Within r²SCAN, TbPdGa2 (space group Cmcm) is found to have a convex hull distance ΔE_hull of 0.0 meV atom⁻¹, a total density of states (TDOS) at E_F of 0.40 per eV per atom, an unrenormalised electronic heat capacity coefficient of 3.76 mJ/(mol K²) and a crystal density of 9.16 g/cm3. MgHfTi (space group Cmcm, no. 63) was studied in r²SCAN, where its convex hull distance ΔE_hull equals 85 meV atom⁻¹, its cohesive energy E_c equals 4.18 eV atom⁻¹, its total density of states (TDOS) at E_F equals 0.66 per eV per atom, its unrenormalised electronic heat capacity coefficient equals 4.65 mJ/(mol K²), its crystal density equals 6.74 g/cm3 and its energy of formation including the spin-orbit interaction equals 0.073 eV atom⁻¹. KLa₂NbO₆ (space group C2/m, no. 12) was studied in r²SCAN, where its vibrational contribution to the entropy at 50 K equals 17 J/(mol K), its vibrational contribution to the entropy at 100 K equals 64 J/(mol K), its vibrational contribution to the entropy at 200 K equals 157 J/(mol K), its vibrational contribution to the entropy at 298 K equals 232 J/(mol K), its vibrational contribution to the entropy at 600 K equals 388 J/(mol K) and its vibrational contribution to the entropy at 1000 K equals 511 J/(mol K). Within r2SCAN+rVV10, ReO2Cl3 (space group Pnnm) is found to have a molar heat capacity at constant volume at 50 K of 40.2 J/(mol K), a molar heat capacity at constant volume at 100 K of 75.0 J/(mol K), a molar heat capacity at constant volume at 200 K of 109.8 J/(mol K), a molar heat capacity at constant volume at 298 K of 124.2 J/(mol K), a molar heat capacity at constant volume at 600 K of 140.4 J/(mol K) and a molar heat capacity at constant volume at 1000 K of 145.8 J/(mol K). RhPtNi₂Cu₄ (space group Fmm2, no. 42) was studied in PBEsol+DMFT, where its Sommerfeld coefficient equals 40.200 mJ/(mol K²). CoGa4Al (space group I4/mcm) was studied in r2SCAN, quasi-harmonic to first order, at constant pressure, with the electrons' part, if any, where its r2SCAN isobaric heat capacity at 300 K equals 145.8 J/(mol K). HoCo₃Ga₂ (space group P6/mmm, no. 191) was studied in r²SCAN, where its convex hull distance ΔE_hull equals 46 meV atom⁻¹, its total density of states (TDOS) at E_F equals 0.55 per eV per atom, its unrenormalised electronic heat capacity coefficient equals 7.74 mJ/(mol K²), its crystal density equals 9.11 g/cm3 and its total moment (4f moments not included) equals 0.00 μB per formula unit. Within r²SCAN, GdRu2Ge2 (space group I4/mmm) is found to have a convex hull distance ΔE_hull of 0.0 meV atom⁻¹, a cohesive energy E_c of 5.56 eV atom⁻¹, a total density of states (TDOS) at E_F of 0.48 per eV per atom, an unrenormalised electronic heat capacity coefficient of 5.60 mJ/(mol K²) and a crystal density of 9.41 g/cm3. Within r²SCAN, SrNiC₂ (space group Amm2, no. 38) is found to have a vibrational contribution to the entropy at 50 K of 5.2 J/(mol K), a vibrational contribution to the entropy at 100 K of 22.0 J/(mol K), a vibrational contribution to the entropy at 200 K of 57.2 J/(mol K), a vibrational contribution to the entropy at 298 K of 85.2 J/(mol K), a vibrational contribution to the entropy at 600 K of 144.0 J/(mol K) and a vibrational contribution to the entropy at 1000 K of 191.6 J/(mol K). Within PBEsol+DMFT, Co3Ga2B2 (space group Cmmm) is found to have a Sommerfeld coefficient of 13.398 mJ/(mol K²). Within PBEsol+DMFT, W2RhAg (space group P4/mmm) is found to have a Sommerfeld coefficient of 10.068 mJ/(mol K²). Within r²SCAN, Sc₃Hf₂ZrN₆ (space group C2/m, no. 12) is found to have a convex hull distance ΔE_hull of 9 meV atom⁻¹, a cohesive energy E_c of 7.04 eV atom⁻¹, a total density of states (TDOS) at E_F of 0.23 per eV per atom, an unrenormalised electronic heat capacity coefficient of 6.4 mJ/(mol K²), a crystal density of 7.99 g/cm3 and an energy of formation including the spin-orbit interaction of -2.104 eV atom⁻¹.